Computed values

Formula; Symmetry; Functional; Result
tetragonal Li4 Rb2 S8 Sb1 V1; P-42m, No. 111; r2SCAN+rVV10; "unit cell volume 380.3 Å³; number of atoms in the cell 16"
rhombohedral Bi1 Se1 Te1 Tl1; R3m, No. 160; PBEsol; "unit cell volume (hexagonal axes) 374.8 Å³; number of atoms in the cell 12; volume per atom 31.23 Å³"
KCuO; P4/mmm; PBE; unit cell volume (Z = 1) 59.50 Å³
Mg2CdO3; Immm; SCAN+rVV10; "unit cell volume 127.2 Å³; number of atoms in the cell 12"